In the lab, N2 (solid) shows a density of 1.03 g/cm³. When N (elemental nitrogen) in C222₁ is calculated with HSE06+D3, the lattice constant b is 6.251 Å, the calculated density is 1.098 g/cm^3 and the mean NN distance is 1.102 Å.